According to r2SCAN, LaAu2Zn3 in P6/mmm, no. 191 has a net magnetic moment of 0.00 μB per formula unit. According to HISS, MgNbCo2 in Fm-3m, no. 225 (remark: other calculations of this phase find no net moment) has a magnetic moment of 2.59 μB/formula unit. According to r2SCAN, LaRu2P2 in I4/mmm, no. 139 has a magnetic moment per formula unit of 0.00 μB. At the r2SCAN level, CaCN2 in Pnnm, no. 58 shows a total magnetic moment per formula unit of 0.00 μB. At the r²SCAN+U level, CoMnO2(BO3) in P-1, no. 2 shows a total magnetic moment per formula unit of 0.00 μB. According to r²SCAN+SOC, SmNi2Sb2 in I4/mmm, no. 139 (remark: not the ground state) has a net moment per formula unit of 5.72 μB. At the PBEsol level, Sc2GaAl in Fm-3m, no. 225 shows a total magnetic moment of 0.00 μB per formula unit. At the r2SCAN level, BaAu3GaS4 in Pc, no. 7 shows a net magnetic moment of 0.00 μB/formula unit. According to HSE06, CdBe2Te3 in Cc, no. 9 has a magnetic moment per formula unit of 0.00 μB. According to r2SCAN, GdZn2In in Pmma has a net magnetic moment of 0.00 μB per formula unit. According to r2SCAN, Ir2Ga in Pnma has a net magnetic moment of 0.00 μB per formula unit. At the r2SCAN level, Ca2BeSiF2 in P6_3/mmc, no. 194 shows a total magnetic moment of 0.00 μB per formula unit. At the HSE06 level, H12CuPbN2O6 in P-1, no. 2 (remark: another spin order may be lower) shows a magnetic moment of 1.00 μB per formula unit. At the r²SCAN+U level, CuCoO3 in R-3 shows a total magnetic moment of 0.00 μB/formula unit. According to PBEsol, Nb3Co3C in Fd-3m, no. 227 has a total spin moment of 1.3 μB per formula unit. According to r2SCAN, Na4Ca(CN2)3 in Im-3m, no. 229 has a magnetic moment of 0.00 μB per formula unit.